First-principles data

* CrIr₂ [No. 12]: r²SCAN unit-cell volume (12 atoms) 159.3 Å³
* Mg₃In₂GaAs₃Se₃ [No. 6]: r²SCAN volume of the conventional unit cell 318.0 Å³, number of formula units Z 1